Simulation summary

CaBi2O6 (P-31m)
functional: Boltzmann equation in r2SCAN
proportion of the phonon thermal conductivity due to interband tunnelling at 300 K in r2SCAN: 3.04 %
r2SCAN Boltzmann-transport lattice thermal conductivity anisotropy (highest/lowest direction) at 300 K: 2.21
r2SCAN BTE phonon thermal conductivity κph in the direction of poorest heat conduction at 300 K: 3.73 W/mK
r2SCAN average phonon linewidth-to-frequency ratio at 300 K: 1.5 %
orientation-averaged phonon thermal conductivity at 300 K from r²SCAN Boltzmann transport calculations: 6.72 W/mK